Calculated properties

crystal  space group  functional  remark  result
1T-SnSSe  -  PBE+D3(BJ)  doubtful  volume of the unit cell 72.11 Å³; number of formula units Z 1; volume per atom 24.04 Å³
Nb₃V₃O₈  P2₁/m  r2SCAN+U  -  cell volume V 313.3 Å³; number of formula units Z 2
Ag7Cd4InGe4S16  P1  r2SCANh  -  cell volume (32 atoms) 745.3 Å³
Ga₃AlN₂As₂  P3m1  PBEsol  -  cell volume V 130.7 Å³; number of formula units Z 1; volume per atom 16.34 Å³
RbPt₂  Cmmm  r2SCAN  -  unit cell volume 290.8 Å³; number of atoms in the cell 12; volume per atom 24.23 Å³
YAlO₃  R-3c  TPSS  -  unit cell volume (hexagonal axes, 30 atoms) 305.7 Å³; volume per atom 10.19 Å³
Ge₄SSe₃  Pm  rev-vdW-DF2  -  volume of the conventional unit cell 183.6 Å³; number of atoms in the cell 8
LaInSeTe  R3m  HSE06  -  unit cell volume (hexagonal axes) 417.9 Å³; number of atoms in the cell 12; volume per atom 34.83 Å³
NiCoSn2  P6/mmm  PBEsol  -  cell volume V 199.2 Å³; number of atoms in the cell 12
sillimanite (Al₂SiO₅)  -  PBE  -  volume of the unit cell 343.7 Å³; number of atoms in the cell 32; volume per atom 10.74 Å³
YSc₂AlN₄  P2/m  LDA  -  unit cell volume 89.23 Å³; number of atoms in the cell 8; volume per atom 11.15 Å³
beta-Cu₃Ti  -  r2SCAN  -  volume of the conventional unit cell (Z = 2) 100.8 Å³
CrB₁₁S₁₂O₅₄  P1  r2SCAN+rVV10  -  volume of the conventional unit cell (78 atoms) 833.0 Å³; volume per atom 10.68 Å³
cubic CsMnF3  Pm-3m  PET-OMat-S (machine-learned potential)  -  conventional cell volume 85.00 Å³; number of formula units Z 1
PdAgBr₆  C2/m  rev-vdW-DF2  -  unit-cell volume 451.3 Å³; number of atoms in the cell 16; volume per atom 28.21 Å³
Na₂IrO₃  Immm  r2SCAN  -  cell volume 147.5 Å³; number of atoms in the cell 12
LaInTe2  Amm2  mBEEF  -  unit-cell volume (Z = 2) 251.4 Å³
thortveitite-type Cd₂V₂O₇  -  r2SCAN+rVV10  -  unit cell volume (Z = 2) 305.1 Å³; volume per atom 13.87 Å³
alpha-ZnMoO₄  -  HSE06+D3  D3 may have made this false  volume of the conventional unit cell 508.3 Å³; number of formula units Z 6; volume per atom 14.12 Å³
FeTiSnO₆  P2₁  r2SCAN+U+rVV10  -  cell volume V (Z = 8) 819.4 Å³
SnGeSi₄  Cm  PBEsol  -  cell volume 270.7 Å³; number of formula units Z 2
AlB2-type TiB₂  P6/mmm  MACE-MPA-0 (machine-learned potential)  -  volume of the conventional unit cell 25.64 Å³; number of formula units Z 1
MnFeB₂  Pmc2₁  PBEsol  -  unit cell volume 63.98 Å³; number of atoms in the cell 8
ScGe₂SbTe₅  P3m1  rev-vdW-DF2  -  unit-cell volume 262.3 Å³; number of formula units Z 1
YLuSi₂  Pm  optPBE-vdW  -  cell volume (Z = 1) 84.21 Å³
Pb₂ZrRuO₆  P4/mmm  MACE-MPA-0 (machine-learned potential)  -  unit-cell volume (Z = 1) 139.8 Å³
NbB₂  Cmmm  PBEsol  -  unit cell volume 54.56 Å³; number of atoms in the cell 6
CuAlS₂  P-42c  r2SCAN  -  unit cell volume (Z = 4) 293.6 Å³; volume per atom 18.35 Å³
ZrAu₂Zn  P4/mmm  OFR2  -  cell volume V 68.94 Å³; number of formula units Z 1
Si  Pm-3m  MACE-MPA-0 (machine-learned potential)  -  unit cell volume 15.96 Å³; number of atoms in the cell 1; volume per atom 15.96 Å³
Ge₅SeS₄  C2/m  r2SCAN  -  volume of the unit cell 404.6 Å³; number of atoms in the cell 20
IrSbSe  Pca2₁  r2SCAN+rVV10  -  volume of the conventional unit cell 239.2 Å³; number of atoms in the cell 12; volume per atom 19.93 Å³